{"compound": "alunite (KAl3(SO4)2(OH)6)", "method": "r²SCAN+D3", "elastic stiffness coefficient c33 [GPa]": 78.0, "elastic stiffness coefficient c44 [GPa]": 50.4, "elastic stiffness coefficient c66 [GPa]": 74.4}
{"compound": "body-centered cubic Mo", "experiment": "C44 110 GPa (single crystal, 293 K, ultrasonic)", "method": "revPBE+D3", "elastic stiffness coefficient c33 [GPa]": 511, "elastic stiffness coefficient c44 [GPa]": 119, "elastic stiffness coefficient c66 [GPa]": 119}